Calculated properties

HSE06 predicts that a GdLa7O12(101) slab in I212121 (LaO2 termination above La3O3, from the bulk band edges) has an E_vac − E_VBM of 5.11 eV.
HSE06 predicts that the (100) surface of ThRhSb in F-43m (ending in half a plane of Rh over ThSb, from the bulk band edges) has an E_vac − E_VBM of 4.08 eV.
r2SCAN gives the (11-2) surface of La(SO4)Cl in P21/c (ending in O over O, from the bulk band edges) an E_vac − E_VBM of 8.17 eV.
HISS gives a thin film exposing the (100) face of In2Sr2O5 (about 14 Å thick (on the ordered crystal's own axes), with Ba for the outermost Sr) an E_vac − E_VBM of 4.46 eV.